NbS2 (P42/mnm, no. 136)
functional: PET-OMAD-S (machine-learned potential)
unit cell volume (6 atoms): 117.6 Å³
volume per atom: 19.60 Å³

AlLaMgY (F-43m, no. 216)
functional: rev-vdW-DF2
unit cell volume (Z = 4): 434.8 Å³
volume per atom: 27.17 Å³

Mo2TaVW4 (P-4m2, no. 115)
functional: PET-MAD-S 1.6 (machine-learned potential)
unit cell volume: 126.6 Å³
number of atoms in the cell: 8

CrRh2S4 (Fd-3m, no. 227)
functional: PET-OMat-S (machine-learned potential)
unit cell volume (Z = 8): 1005 Å³

C2SiTa (P3m1, no. 156)
functional: r²SCAN
unit cell volume (8 atoms): 97.84 Å³

Li2MnPt2 (I4/mmm, no. 139)
functional: r²SCAN
unit cell volume: 138.8 Å³
number of formula units Z: 2

MgO25Ti14 (P1, no. 1)
functional: r2SCAN+U
unit cell volume (80 atoms): 941.6 Å³
volume per atom: 11.77 Å³

Cd2Hg6Sr (Immm, no. 71)
functional: HSE06
unit cell volume (Z = 2): 471.3 Å³
volume per atom: 26.18 Å³

BaBeF4 (I41/amd, no. 141)
functional: r2SCAN+rVV10
unit cell volume (Z = 4): 376.6 Å³

body-centered tetragonal Sn (I4/mmm, no. 139)
functional: r²SCAN
unit cell volume (2 atoms): 54.53 Å³
volume per atom: 27.27 Å³

In2Sr (P63/mmc, no. 194)
functional: PBEsol
unit cell volume (Z = 2): 172.1 Å³

FeIr8 (I4/mmm, no. 139)
functional: r²SCAN
unit cell volume: 252.2 Å³
number of atoms in the cell: 18

Y2PdTe (R3m)
functional: r2SCAN+rVV10
unit cell volume (hexagonal axes, Z = 3): 324.2 Å³
volume per atom: 27.02 Å³

AlIn2PtSn2Sr3 (Amm2, no. 38)
functional: r2SCAN-L
unit cell volume: 487.4 Å³
number of atoms in the cell: 18

AgAl3CoNi (I4/mmm, no. 139)
functional: PET-OMat-S (machine-learned potential)
unit cell volume: 321.1 Å³
number of atoms in the cell: 24

AsBCaO5 (P3121, no. 152)
functional: HSE06
unit cell volume: 279.1 Å³
number of formula units Z: 3

GeTiV (P-62m, no. 189)
functional: PBEsol
unit cell volume (Z = 3): 132.5 Å³

Zr2RuAl3 (P63/mmc)
functional: r²SCAN
unit cell volume (12 atoms): 205.2 Å³

β-Ge3N4 (P63/m)
functional: PET-OMAD-S+D3(BJ) (machine-learned potential)
unit cell volume (14 atoms): 170.9 Å³

BRh3Zr (Pm-3m, no. 221)
functional: MACE-MPA-0 (machine-learned potential)
unit cell volume (5 atoms): 70.63 Å³

AgErS2 (R-3m)
functional: CHGNet 0.3.0 (machine-learned potential)
unit cell volume (hexagonal axes): 256.7 Å³
number of formula units Z: 3

LiCo2Si (Fm-3m)
functional: r²SCAN
unit cell volume (16 atoms): 158.2 Å³
volume per atom: 9.889 Å³

GaInNa2Te4 (I-42m, no. 121)
functional: HSE06
unit cell volume: 580.5 Å³
number of formula units Z: 2

AlCuIr2 (Fm-3m, no. 225)
functional: PET-OMat-S (machine-learned potential)
unit cell volume (Z = 4): 215.9 Å³

Al2CaZn (Cmcm, no. 63)
functional: r²SCAN
unit cell volume (Z = 4): 314.7 Å³
volume per atom: 19.67 Å³

Al2GeLa2Pb3 (P3m1, no. 156)
functional: HSE06
unit cell volume (Z = 1): 226.8 Å³

C3MoSi2 (P3m1, no. 156)
functional: PBE
unit cell volume (Z = 2): 135.1 Å³

CaF2 (Fm-3m, no. 225)
functional: PBE
unit cell volume: 167.4 Å³
number of formula units Z: 4
volume per atom: 13.95 Å³

Au2Pd5Pt5 (P-1, no. 2)
functional: r²SCAN
unit cell volume (Z = 1): 185.8 Å³

zinc-blende NSc
functional: PBEsol
unit cell volume: 113.5 Å³
number of atoms in the cell: 8

CdGdPt (P-62m, no. 189)
functional: r²SCAN
unit cell volume: 197.3 Å³
number of formula units Z: 3

cubic NTa
functional: HSE06
unit cell volume (8 atoms): 84.04 Å³